DFT results

Task: estimate the PBE result for wurtzite CdS.
Answer: unit cell volume 104.1 Å³ and number of formula units Z 2